Computed values

Within LDA, trigonal Zn<sub>2</sub>MnI<sub>6</sub> (space group P-31m) (remark: doubtful) is found to have a directionally averaged hole effective mass (harmonic mean) of 0.984 m_e.
monoclinic Sr<sub>2</sub>CPNIBr (space group Pm) was studied in r2SCAN (remark: doubtful), where its directionally averaged hole effective mass (harmonic mean) equals 1.581 m_e.
YAgSe2 (space group C2/m) was studied in r2SCAN, where its directionally averaged hole effective mass (harmonic mean) equals 0.397 m_e, its shear modulus (VRH average) equals 18.35 GPa, its isotropic Young's modulus in the Voigt–Reuss–Hill (VRH) scheme equals 48.52 GPa, its Poisson's ratio (Voigt–Reuss–Hill average) equals 0.322 and its v<sub>L</sub> (polycrystal) equals 3.530 km s⁻¹.
monoclinic C<sub>4</sub>H<sub>6</sub>N<sub>6</sub>O<sub>3</sub> (space group C2/c) ((001) in-plane biaxial strain of +1.2%) was studied in rVV10 (remark: doubtful), where its directionally averaged hole effective mass (harmonic mean) equals 5.120 m_e.
CsAlAsH (space group P3m1) was studied in PBEsol, where its directionally averaged hole effective mass (harmonic mean) equals 1.548 m_e.
Within mTASK, trigonal MgZn<sub>5</sub>Se<sub>4</sub>Te<sub>2</sub> (space group P3m1) is found to have a directionally averaged hole effective mass (harmonic mean) of 0.352 m_e.
Within OFR2, rhombohedral MgY<sub>2</sub>SnO<sub>6</sub> (space group R-3) is found to have a directionally averaged hole effective mass (harmonic mean) of 1.806 m_e.
rhombohedral Y<sub>6</sub>WS<sub>12</sub> (space group R-3) ((0001) in-plane biaxial strain of -0.8%) was studied in r2SCAN, where its directionally averaged hole effective mass (harmonic mean) equals 0.650 m_e, its ΔE vs. the undeformed cell equals 1.279 meV/atom and its average in-plane stress (tensile positive) equals -1.063 GPa.
cubic Pb<sub>2</sub>YSbO<sub>6</sub> (space group Fm-3m) (cell parameters taken from Ba<sub>2</sub>YSbO<sub>6</sub>) was studied in r2SCAN (remark: doubtful), where its directionally averaged hole effective mass (harmonic mean) equals 1.715 m_e.
Within r2SCAN, rocksaline MgWN<sub>2</sub> is found to have a directionally averaged hole effective mass (harmonic mean) of 0.370 m_e.
RbGeH2 (space group C2) was studied in BEEF-vdW, where its directionally averaged hole effective mass (harmonic mean) equals 1.741 m_e.
Within HSE06, rhombohedral HgCd<sub>3</sub>S<sub>3</sub>Te (space group R3m) (remark: doubtful: the gap is so narrow that the bands may be inverted) is found to have a directionally averaged hole effective mass (harmonic mean) of 0.160 m_e.
B-Ta<sub>2</sub>O<sub>5</sub> ((100) in-plane biaxial strain of -2%) was studied in PBEsol, where its directionally averaged hole effective mass (harmonic mean) equals 3.863 m_e, its ΔE vs. the undeformed cell equals 9.103 meV/atom and its average in-plane stress (tensile positive) equals -5.869 GPa.
tetragonal MgSc<sub>2</sub>SnN<sub>4</sub> (space group I-42m) was studied in r2SCAN, where its directionally averaged hole effective mass (harmonic mean) equals 1.645 m_e.
tetragonal BaSrTi<sub>2</sub>O<sub>6</sub> (space group P4/mmm) (cell parameters taken from BaSrZr<sub>2</sub>O<sub>6</sub>) was studied in PBEsol+U (remark: doubtful), where its directionally averaged hole effective mass (harmonic mean) equals 1.241 m_e.
Within HLE16, monoclinic C<sub>3</sub>IN (space group P2<sub>1</sub>/m) (pressurized to 3 GPa) (remark: doubtful) is found to have a directionally averaged hole effective mass (harmonic mean) of 4.960 m_e.
Within rVV10, rhombohedral C<sub>3</sub>H<sub>12</sub>AlN (space group R3m) (remark: doubtful) is found to have a directionally averaged hole effective mass (harmonic mean) of 3.190 m_e.
rhombohedral Pb<sub>4</sub>STe<sub>3</sub> (space group R-3m) ((0001) in-plane biaxial strain of -3%) was studied in r2SCAN (remark: doubtful: the gap is so narrow that the bands may be inverted), where its directionally averaged hole effective mass (harmonic mean) equals 0.131 m_e.
LiHfIrSn (space group F-43m) was studied in r2SCAN, where its directionally averaged hole effective mass (harmonic mean) equals 0.622 m_e.
hexagonal KHI<sub>2</sub> (space group P6<sub>3</sub>/mmc) was studied in r2SCAN, where its directionally averaged hole effective mass (harmonic mean) equals 1.039 m_e and its highest zone-center phonon frequency of the computed cell equals 1286 cm⁻¹.
monoclinic CuAg<sub>2</sub>Al<sub>3</sub>O<sub>6</sub> (space group C2/m) was studied in LDA (remark: doubtful), where its directionally averaged hole effective mass (harmonic mean) equals 1.147 m_e.
cubic Rb<sub>2</sub>SeI<sub>6</sub> (space group Fm-3m) was studied in r2SCAN (remark: doubtful), where its directionally averaged hole effective mass (harmonic mean) equals 0.824 m_e.
orthorhombic Mg<sub>3</sub>ZnSeS<sub>2</sub>Te (space group Fmm2) was studied in PBEsol, where its directionally averaged hole effective mass (harmonic mean) equals 0.624 m_e and its energy per atom referenced to the Pmm2-ordered phase with 57% unlike pairs equals -10.59 meV/atom.
triclinic C<sub>4</sub>H<sub>5</sub>BrN<sub>2</sub>O (space group P-1) was studied in r2SCAN+D3(BJ), where its directionally averaged hole effective mass (harmonic mean) equals 3.225 m_e.